Calculated properties

## CaZn2Sb2 [P-3m1], Li on Ca's site, in the growth that favours it most
r2SCAN+rVV10 with HSE06 band edges results
energy of defect formation with the Fermi level at the gap centre: -0.09 eV